Simulation summary

We ran DFT (r2SCAN) on LaNb2Al4 [I4/mmm] and found that its field gradient Vzz (La) is 2.41 ×10²¹ V/m², its field gradient's asymmetry (La) is 0.00, its quadrupole coupling size (La) is 12.0 MHz, its highest NQR line (La) is 2.58 MHz, its field gradient Vzz (Nb) is -3.06 ×10²¹ V/m² and its field gradient's asymmetry (Nb) is 0.00. We ran DFT (r2SCAN) on Ba2Ni4InSn [P-3m1] and found that its field gradient Vzz (Ba) is -14.7 ×10²¹ V/m², its field gradient's asymmetry (Ba) is 0.00, its quadrupole coupling size (Ba) is 83.8 MHz, its highest NQR line (Ba) is 41.9 MHz, its field gradient Vzz (In) is 24.4 ×10²¹ V/m² and its field gradient's asymmetry (In) is 0.00. We ran DFT (r2SCAN) on LiTl4F5 [I4/m] and found that its field gradient Vzz (Li) is -0.068 ×10²¹ V/m², its field gradient's asymmetry (Li) is 0.00, its quadrupole coupling size (Li) is 0.066 MHz, its highest NQR line (Li) is 0.033 MHz, its field gradient Vzz (Tl) is 6.44 ×10²¹ V/m² and its field gradient's asymmetry (Tl) is 0.68. When tetragonal Mg2 Sn1 Zn1 [P4/mmm] is calculated with DFT (r2SCAN), the field gradient Vzz (Mg) is 0.08 ×10²¹ V/m², the field gradient's asymmetry (Mg) is 0.23, the quadrupole coupling size (Mg) is 0.388 MHz, the highest NQR line (Mg) is 0.115 MHz, the field gradient Vzz (Zn) is -0.99 ×10²¹ V/m² and the field gradient's asymmetry (Zn) is 0.00. We ran r²SCAN+rVV10 on monoclinic Be2 Ca1 Rb2 Se4 [C2/m] and found that its field gradient Vzz (Rb) is -3.24 ×10²¹ V/m², its field gradient's asymmetry (Rb) is 0.19, its quadrupole coupling size (Rb) is 10.4 MHz, its highest NQR line (Rb) is 5.25 MHz, its field gradient Vzz (Ca) is 3.57 ×10²¹ V/m² and its field gradient's asymmetry (Ca) is 0.18. When CrIr [Pnma] is calculated with DFT (r2SCAN), the field gradient Vzz (Cr) is 1.44 ×10²¹ V/m², the field gradient's asymmetry (Cr) is 0.62, the quadrupole coupling size (Cr) is 5.23 MHz and the highest NQR line (Cr) is 2.77 MHz. We ran DFT (r2SCAN) on tetragonal Ag1 Ge1 Pt5 [P4/mmm] and found that its field gradient Vzz (Ag) is 0.82 ×10²¹ V/m², its field gradient's asymmetry (Ag) is 0.00, its field gradient Vzz (Ge) is -0.77 ×10²¹ V/m², its field gradient's asymmetry (Ge) is 0.00, its quadrupole coupling size (Ge) is 3.65 MHz and its highest NQR line (Ge) is 0.608 MHz. When tetragonal Cd1 F6 Na1 Tl1 [P42nm] is calculated with DFT (r2SCAN), the field gradient Vzz (Na) is 0.62 ×10²¹ V/m², the field gradient's asymmetry (Na) is 0.38, the quadrupole coupling size (Na) is 1.56 MHz, the highest NQR line (Na) is 0.800 MHz, the field gradient Vzz (Tl) is 10.8 ×10²¹ V/m² and the field gradient's asymmetry (Tl) is 0.62. We ran DFT (r2SCAN) on monoclinic Cr1 Mo4 Ti1 [C2/m] and found that its field gradient Vzz (Ti) is 0.35 ×10²¹ V/m², its field gradient's asymmetry (Ti) is 0.71, its quadrupole coupling size (Ti) is 2.09 MHz, its highest NQR line (Ti) is 0.423 MHz, its field gradient Vzz (Cr) is -0.20 ×10²¹ V/m² and its field gradient's asymmetry (Cr) is 0.47. We ran DFT (r2SCAN) on hexagonal Ga2 Nd1 [P6/mmm] and found that its field gradient Vzz (Ga) is 0.42 ×10²¹ V/m², its field gradient's asymmetry (Ga) is 0.00, its quadrupole coupling size (Ga) is 1.75 MHz and its highest NQR line (Ga) is 0.873 MHz. We ran r²SCAN+rVV10 on hexagonal Ba4 Cu1 Mg1 Rh2 [P-6m2] and found that its field gradient Vzz (Mg) is 2.10 ×10²¹ V/m², its field gradient's asymmetry (Mg) is 0.00, its quadrupole coupling size (Mg) is 10.1 MHz, its highest NQR line (Mg) is 3.03 MHz, its field gradient Vzz (Cu) is 5.29 ×10²¹ V/m² and its field gradient's asymmetry (Cu) is 0.00. When Ag2Ga6Al [R3] is calculated with DFT (r2SCAN), the field gradient Vzz (Al) is -0.66 ×10²¹ V/m², the field gradient's asymmetry (Al) is 0.00, the quadrupole coupling size (Al) is 2.35 MHz and the highest NQR line (Al) is 0.705 MHz. When triclinic Ag3 In1 Zn1 [P-1] is calculated with DFT (r2SCAN), the field gradient Vzz (Zn) is 2.79 ×10²¹ V/m², the field gradient's asymmetry (Zn) is 0.33, the quadrupole coupling size (Zn) is 8.24 MHz, the highest NQR line (Zn) is 2.42 MHz, the field gradient Vzz (In) is -4.22 ×10²¹ V/m² and the field gradient's asymmetry (In) is 0.86. We ran r²SCAN+rVV10 on rhombohedral C8H24F6N2Tc [R-3] and found that its field gradient Vzz (N) is -0.043 ×10²¹ V/m², its field gradient's asymmetry (N) is 0.00, its quadrupole coupling size (N) is 0.021 MHz, its highest NQR line (N) is 0.016 MHz, its field gradient Vzz (Tc) is -0.107 ×10²¹ V/m² and its field gradient's asymmetry (Tc) is 0.00. When tetragonal Al5 Pd1 Ti4 [P4/mmm] is calculated with DFT (r2SCAN), the field gradient Vzz (Pd) is 6.16 ×10²¹ V/m², the field gradient's asymmetry (Pd) is 0.00, the quadrupole coupling size (Pd) is 98.3 MHz and the highest NQR line (Pd) is 29.5 MHz. We ran DFT (r2SCAN) on Au12In5Si2 [C2/m] and found that its field gradient Vzz (Si) is 0.64 ×10²¹ V/m² and its field gradient's asymmetry (Si) is 0.68. When rhombohedral Ca2 Ni9 Zr1 [R-3m] is calculated with DFT (r2SCAN), the field gradient Vzz (Ca) is -0.84 ×10²¹ V/m², the field gradient's asymmetry (Ca) is 0.00, the quadrupole coupling size (Ca) is 0.831 MHz, the highest NQR line (Ca) is 0.178 MHz, the field gradient Vzz (Zr) is 9.06 ×10²¹ V/m² and the field gradient's asymmetry (Zr) is 0.00. When Ba2SrZn6 [P6/mmm] is calculated with DFT (r2SCAN), the field gradient Vzz (Ba) is -7.73 ×10²¹ V/m², the field gradient's asymmetry (Ba) is 0.00, the quadrupole coupling size (Ba) is 44.1 MHz, the highest NQR line (Ba) is 22.1 MHz, the field gradient Vzz (Sr) is -2.34 ×10²¹ V/m² and the field gradient's asymmetry (Sr) is 0.00. We ran DFT (r2SCAN) on Sc3CoGa5 [Amm2] and found that its field gradient Vzz (Co) is -1.91 ×10²¹ V/m², its field gradient's asymmetry (Co) is 0.69, its quadrupole coupling size (Co) is 19.4 MHz and its highest NQR line (Co) is 3.95 MHz. We ran DFT (r2SCAN) on tetragonal Ba1 Ca2 Sr1 [P4mm] and found that its field gradient Vzz (Ba) is -5.36 ×10²¹ V/m², its field gradient's asymmetry (Ba) is 0.00, its quadrupole coupling size (Ba) is 30.6 MHz, its highest NQR line (Ba) is 15.3 MHz, its field gradient Vzz (Sr) is -1.36 ×10²¹ V/m² and its field gradient's asymmetry (Sr) is 0.00. When monoclinic Au1 Li1 Pb1 Se2 [P2/c] is calculated with r²SCAN+rVV10, the field gradient Vzz (Se) is 14.9 ×10²¹ V/m² and the field gradient's asymmetry (Se) is 0.64. We ran r²SCAN+rVV10 on tetragonal As1 Fe1 Ge1 O1 [P4/nmm] and found that its field gradient Vzz (Fe) is 1.38 ×10²¹ V/m², its field gradient's asymmetry (Fe) is 0.06, its field gradient Vzz (Ge) is -3.38 ×10²¹ V/m², its field gradient's asymmetry (Ge) is 0.04, its quadrupole coupling size (Ge) is 16.0 MHz and its highest NQR line (Ge) is 2.67 MHz. When tetragonal Mn6 Ni1 Rh1 [P4/mmm] is calculated with DFT (r2SCAN), the field gradient Vzz (Ni) is -4.30 ×10²¹ V/m², the field gradient's asymmetry (Ni) is 0.00, the quadrupole coupling size (Ni) is 16.8 MHz, the highest NQR line (Ni) is 8.42 MHz, the field gradient Vzz (Rh) is -3.20 ×10²¹ V/m² and the field gradient's asymmetry (Rh) is 0.00. When ScGaSn [Cmcm] is calculated with DFT (r2SCAN), the field gradient Vzz (Sc) is 0.30 ×10²¹ V/m², the field gradient's asymmetry (Sc) is 0.36, the quadrupole coupling size (Sc) is 1.57 MHz, the highest NQR line (Sc) is 0.332 MHz, the field gradient Vzz (Ga) is 0.50 ×10²¹ V/m² and the field gradient's asymmetry (Ga) is 0.23. We ran r²SCAN+rVV10 on C26H38N6Ni [C2/m] and found that its field gradient Vzz (Ni) is -2.44 ×10²¹ V/m², its field gradient's asymmetry (Ni) is 0.46, its quadrupole coupling size (Ni) is 9.57 MHz and its highest NQR line (Ni) is 4.95 MHz. We ran r²SCAN+rVV10 on monoclinic C8H6Cl2HgN4 [P2/c] and found that its field gradient Vzz (Cl) is -9.09 ×10²¹ V/m², its field gradient's asymmetry (Cl) is 0.40, its quadrupole coupling size (Cl) is 18.0 MHz and its highest NQR line (Cl) is 9.22 MHz. When orthorhombic Cr1 Mo2 Ta3 [Cmmm] is calculated with DFT (r2SCAN), the field gradient Vzz (Cr) is -0.60 ×10²¹ V/m², the field gradient's asymmetry (Cr) is 0.17, the quadrupole coupling size (Cr) is 2.18 MHz and the highest NQR line (Cr) is 1.10 MHz. When orthorhombic Cu1 Ru1 Zr3 [Cmcm] is calculated with DFT (r2SCAN), the field gradient Vzz (Ru) is 1.11 ×10²¹ V/m², the field gradient's asymmetry (Ru) is 0.23, the quadrupole coupling size (Ru) is 12.3 MHz, the highest NQR line (Ru) is 3.66 MHz, the field gradient Vzz (Cu) is -2.18 ×10²¹ V/m² and the field gradient's asymmetry (Cu) is 0.02. When monoclinic C5H9NO3 [P21/c] is calculated with r²SCAN+rVV10, the field gradient Vzz (N) is -8.06 ×10²¹ V/m², the field gradient's asymmetry (N) is 0.27, the quadrupole coupling size (N) is 3.98 MHz and the highest NQR line (N) is 3.25 MHz. When rhombohedral Ba8 N1 S3 Se3 [R-3m] is calculated with r²SCAN+rVV10, the field gradient Vzz (S) is 0.25 ×10²¹ V/m², the field gradient's asymmetry (S) is 0.70, the quadrupole coupling size (S) is 0.413 MHz and the highest NQR line (S) is 0.223 MHz. When tetragonal Cu2 Te4 W1 [P-42m] is calculated with r²SCAN+rVV10, the field gradient Vzz (Te) is 10.5 ×10²¹ V/m² and the field gradient's asymmetry (Te) is 0.83. When orthorhombic C1 Ir1 Sr2 [Immm] is calculated with r²SCAN+rVV10, the field gradient Vzz (Sr) is 5.35 ×10²¹ V/m², the field gradient's asymmetry (Sr) is 0.58, the quadrupole coupling size (Sr) is 39.5 MHz, the highest NQR line (Sr) is 6.39 MHz, the field gradient Vzz (C) is -5.32 ×10²¹ V/m² and the field gradient's asymmetry (C) is 0.08.